double perovskite Ba2MgO6U, mobile holes (h⁺) by r2SCAN+SOC (remark: The holes are so heavy that they may hop rather than move in bands, which the calculation assumes) → Seebeck coefficient at 600 K (doping 1e+18 per cm³) 845 μV/K, Seebeck coefficient at 600 K (doping 1e+19 per cm³) 646 μV/K, Seebeck coefficient at 600 K (doping 1e+20 per cm³) 448 μV/K, Seebeck coefficient at 600 K (doping 1e+21 per cm³) 246 μV/K
monoclinic Au2MgO4Pt (P2/m), electron transport by HSE06+SOC → Seebeck coefficient at 600 K (doping 1e+18 per cm³) -623 μV/K, Seebeck coefficient at 600 K (doping 1e+19 per cm³) -430 μV/K, Seebeck coefficient at 600 K (doping 1e+20 per cm³) -241 μV/K, Seebeck coefficient at 600 K (doping 1e+21 per cm³) -94 μV/K
HfZrO4 (I41md), electrons by r2SCAN+SOC → Seebeck coefficient at 600 K (doping 1e+18 per cm³) -790 μV/K, Seebeck coefficient at 600 K (doping 1e+19 per cm³) -592 μV/K, Seebeck coefficient at 600 K (doping 1e+20 per cm³) -394 μV/K, Seebeck coefficient at 600 K (doping 1e+21 per cm³) -202 μV/K
half-Heusler BiHoNi, electron transport by HSE → Seebeck coefficient at 600 K (doping 1e+18 per cm³) 32 μV/K, Seebeck coefficient at 600 K (doping 1e+19 per cm³) -240 μV/K, Seebeck coefficient at 600 K (doping 1e+20 per cm³) -251 μV/K, Seebeck coefficient at 600 K (doping 1e+21 per cm³) -85 μV/K
cubic lead fluoride, electron transport by HSE06+SOC → Seebeck coefficient at 600 K (doping 1e+18 per cm³) -674 μV/K, Seebeck coefficient at 600 K (doping 1e+19 per cm³) -476 μV/K, Seebeck coefficient at 600 K (doping 1e+20 per cm³) -280 μV/K, Seebeck coefficient at 600 K (doping 1e+21 per cm³) -109 μV/K
tetragonal Ba5Bi2O2 (P4/mmm), mobile holes (h⁺) by r2SCAN+SOC (remark: The undoped crystal's own electrons and holes change the coefficient by 10 μV/K or more up to 10¹⁸ per cm³ at 300 K, up to 10¹⁹ at 600 K and up to 10¹⁹ at 900 K, and the second set's often at heavier doping and lower temperature too. Those values hang on the gap, and on giving electrons and holes the same relaxation time. r2SCAN usually makes a gap too narrow. HSE06 gives these bands a gap of 0.16 eV) → Seebeck coefficient at 600 K (doping 1e+18 per cm³) 28 μV/K, Seebeck coefficient at 600 K (doping 1e+19 per cm³) 123 μV/K, Seebeck coefficient at 600 K (doping 1e+20 per cm³) 97 μV/K
trigonal GeO6SrTe (P312), mobile holes (h⁺) by HSE06+SOC (remark: The holes are so heavy that they may hop rather than move in bands, which the calculation assumes) → Seebeck coefficient at 600 K (doping 1e+18 per cm³) 881 μV/K, Seebeck coefficient at 600 K (doping 1e+19 per cm³) 683 μV/K, Seebeck coefficient at 600 K (doping 1e+20 per cm³) 485 μV/K, Seebeck coefficient at 600 K (doping 1e+21 per cm³) 287 μV/K
monoclinic Ga2SeTe2 (Cc), electron transport by HSE06+SOC → Seebeck coefficient at 600 K (doping 1e+18 per cm³) -557 μV/K, Seebeck coefficient at 600 K (doping 1e+19 per cm³) -367 μV/K, Seebeck coefficient at 600 K (doping 1e+20 per cm³) -220 μV/K, Seebeck coefficient at 600 K (doping 1e+21 per cm³) -111 μV/K
tetragonal Mg4SeTe3 (P-4m2), electron transport by HSE06+SOC → Seebeck coefficient at 600 K (doping 1e+18 per cm³) -394 μV/K, Seebeck coefficient at 600 K (doping 1e+19 per cm³) -205 μV/K, Seebeck coefficient at 600 K (doping 1e+20 per cm³) -72 μV/K
Sr3Sc2TeO9 (P-3m1), holes by HSE06+SOC → Seebeck coefficient at 600 K (doping 1e+18 per cm³) 733 μV/K, Seebeck coefficient at 600 K (doping 1e+19 per cm³) 536 μV/K, Seebeck coefficient at 600 K (doping 1e+20 per cm³) 343 μV/K, Seebeck coefficient at 600 K (doping 1e+21 per cm³) 176 μV/K